DFT results

Crystal & Space group & Theory & Result \\
\hline
V2ZnC & P63/mmc & DFT-PBE & volume of the unit cell (Z = 2) 96.24 Å³ \\
LaGaOS$_2$ & Pbcm & DFT-PBEsol & volume of the unit cell (20 atoms) 359.0 Å³ \\
Mg$_2$Si$_5$N$_8$ & Pmn2$_1$ & DFT (r2SCAN) & volume of the unit cell 360.6 Å³; number of atoms in the cell 30 \\
CrRu$_3$Al$_2$ & Cmmm & OFR2 & volume of the unit cell 310.7 Å³; number of formula units Z 4 \\
Ti$_2$Ni$_3$Bi$_3$ & C2/m & r2SCAN+rVV10 & volume of the unit cell 618.2 Å³; number of formula units Z 4 \\
TiTaCN & R$\bar{3}$m & DFT (r2SCAN) & volume of the unit cell (hexagonal axes) 250.0 Å³; number of formula units Z 6 \\
Rb$_3$CaMg$_2$Br$_9$ & P$\bar{3}$m1 & r2SCAN+rVV10 & volume of the unit cell (Z = 1) 472.2 Å³; volume per atom 31.48 Å³ \\
ZnCdSn6Te8 & I4/mmm & DFT (r2SCAN) & volume of the unit cell 981.4 Å³; number of atoms in the cell 32 \\